Computed values

Task: estimate the r²SCAN+U result for Y2Cr2O7 (space group I41/a).
Answer: highest phonon frequency ω$_{max}$ 733 cm-1, average phonon frequency 358 cm-1, θ$_D$ (from mean phonon frequency) 687 K, maximum phonon gap 9 cm-1, energy of zero-point lattice vibrations 66.6 meV atom⁻¹ and specific isochoric heat capacity c$_v$ at T = 298 K 0.533 J/g·K

Task: estimate the r²SCAN+rVV10 result for ZnMnIn$_4$S$_8$ (space group Cm).
Answer: highest phonon frequency ω$_{max}$ 392 cm-1, highest LO phonon frequency at Γ 392 cm-1, average phonon frequency 196 cm-1, θ$_D$ (from mean phonon frequency) 376 K, maximum phonon gap 0 cm-1 and energy of zero-point lattice vibrations 36.4 meV atom⁻¹

Task: estimate the r²SCAN+U result for Ba$_2$NiIrO$_6$ (space group Fm-3m).
Answer: highest phonon frequency ω$_{max}$ 730 cm-1, average phonon frequency 299 cm-1, θ$_D$ (from mean phonon frequency) 573 K, maximum phonon gap 109 cm-1, energy of zero-point lattice vibrations 55.6 meV atom⁻¹ and specific isochoric heat capacity c$_v$ at T = 298 K 0.329 J/g·K

Task: estimate the r2SCAN meta-GGA result for AlB2-type magnesium diboride.
Answer: highest phonon frequency ω$_{max}$ 817 cm-1, average phonon frequency 486 cm-1, θ$_D$ (from mean phonon frequency) 932 K, maximum phonon gap 0 cm-1, energy of zero-point lattice vibrations 90.3 meV atom⁻¹ and specific isochoric heat capacity c$_v$ at T = 298 K 1.05 J/g·K
Experiment gives it a Debye temperature of 750 K (calorimetric, from zero-field background analysis, specific heat).

Q: What does r²SCAN+U give for monoclinic Sr$_2$MnMoO$_6$?
A: The highest phonon frequency ω$_{max}$ is 765 cm-1, the average phonon frequency is 304 cm-1, the θ$_D$ (from mean phonon frequency) is 583 K, the maximum phonon gap is 75 cm-1, the energy of zero-point lattice vibrations is 56.5 meV atom⁻¹ and the specific isochoric heat capacity c$_v$ at T = 298 K is 0.481 J/g·K.

Task: estimate the r2SCAN meta-GGA result for ordered Mg$_{0.75}$Zn$_{0.25}$O (space group R-3m).
Answer: highest phonon frequency ω$_{max}$ 701 cm-1, highest LO phonon frequency at Γ 701 cm-1, average phonon frequency 368 cm-1, θ$_D$ (from mean phonon frequency) 706 K, maximum phonon gap 0 cm-1 and energy of zero-point lattice vibrations 68.5 meV atom⁻¹

Task: estimate the r²SCAN+rVV10 result for triclinic niobium trisulfide.
Answer: highest phonon frequency ω$_{max}$ 590 cm-1, highest LO phonon frequency at Γ 581 cm-1, average phonon frequency 267 cm-1, θ$_D$ (from mean phonon frequency) 513 K, maximum phonon gap 163 cm-1 and energy of zero-point lattice vibrations 49.7 meV atom⁻¹

Task: estimate the r2SCAN meta-GGA result for MgSnN2 (space group I-42d).
Answer: highest phonon frequency ω$_{max}$ 707 cm-1, highest LO phonon frequency at Γ 707 cm-1, average phonon frequency 392 cm-1, θ$_D$ (from mean phonon frequency) 752 K, maximum phonon gap 100 cm-1 and energy of zero-point lattice vibrations 72.9 meV atom⁻¹